Computed values

Ba4CaZr5O15 (I-42m) by r²SCAN -> nearest-neighbour bond length d(Zr–O) 2.07 Å, nearest-neighbour bond length d(Ca–O) 2.53 Å, nearest-neighbour bond length d(Ba–O) 2.75 Å
Sm2CoPdO6 (P21/c) by r2SCAN+U -> nearest-neighbour bond length d(Pd–O) 2.01 Å, nearest-neighbour bond length d(Co–O) 2.02 Å, nearest-neighbour bond length d(Sm–O) 2.31 Å
monoclinic Pd7Pt3Cu2 (P2/m, no. 10) by r²SCAN -> Pd–Pd nearest-neighbor distance 2.47 Å, nearest-neighbour bond length d(Pd–Cu) 2.59 Å, Pt–Pt nearest-neighbor distance 2.69 Å
cubic Ti8ON7 (Fm-3m, no. 225) by r²SCAN -> nearest-neighbour bond length d(Ti–N) 2.03 Å, nearest-neighbour bond length d(Ti–O) 2.22 Å
orthorhombic Np2Rh3Ir3 (Pmmm, no. 47) by r²SCAN -> nearest-neighbour bond length d(Np–Ir) 2.84 Å, nearest-neighbour bond length d(Np–Rh) 2.84 Å, nearest-neighbour bond length d(Rh–Ir) 2.84 Å
monoclinic Nb2Cr4Ge3C3 (C2/c, no. 15) by r²SCAN -> nearest-neighbour bond length d(Cr–C) 2.03 Å, nearest-neighbour bond length d(Nb–C) 2.16 Å, nearest-neighbour bond length d(Cr–Ge) 2.60 Å
orthorhombic Ba4PdSi3 (Pmm2, no. 25) by r²SCAN -> nearest-neighbour bond length d(Pd–Si) 2.41 Å, Si–Si nearest-neighbor distance 2.55 Å, nearest-neighbour bond length d(Ba–Si) 3.34 Å, nearest-neighbour bond length d(Ba–Pd) 3.36 Å
triclinic Fr2Hg3Ge2S8 (P-1, no. 2) by r2SCAN+rVV10 -> nearest-neighbour bond length d(Ge–S) 2.21 Å, nearest-neighbour bond length d(Hg–S) 2.35 Å, nearest-neighbour bond length d(Fr–S) 3.60 Å
tetragonal Ag2CuIn (I-4m2, no. 119) by r²SCAN -> Ag–Ag nearest-neighbor distance 2.85 Å, nearest-neighbour bond length d(Ag–Cu) 2.85 Å, nearest-neighbour bond length d(Ag–In) 2.85 Å
monoclinic Ag2Zn (C2/m, no. 12) by r²SCAN -> Zn–Zn nearest-neighbor distance 2.63 Å, nearest-neighbour bond length d(Ag–Zn) 2.71 Å
La2Pd5Cu2In (P4/mbm) by r²SCAN -> nearest-neighbour bond length d(Pd–Cu) 2.56 Å, nearest-neighbour bond length d(La–Cu) 2.78 Å, nearest-neighbour bond length d(Pd–In) 2.88 Å
Li4PbTiO6 (C2) by r²SCAN -> nearest-neighbour bond length d(Ti–O) 1.95 Å, nearest-neighbour bond length d(Li–O) 2.02 Å, nearest-neighbour bond length d(Pb–O) 2.15 Å